InCuAuCo [P4₂/mmc, #131] by r2SCAN (remark: not the ground state; doubtful) => D(E) averaged from about 0.4 eV below to about 0.4 eV above EF 0.690 states/eV per atom
YScZn2 [Fm-3m] by r2SCAN => mean Bader charge on yttrium atoms 1.49 e, mean Bader charge on scandium atoms 1.43 e, mean Bader charge on zinc atoms -1.46 e
(100)-oriented Ga₂PtTi₃ surface [P4/mmm, #123], outermost layer 3 Ti, subsurface PtGa₂ by r2SCAN => electron work function 3.8 eV
TaHoCa₂O₆ [P2₁/c, #14] by r2SCAN => E_f -3.5 eV per atom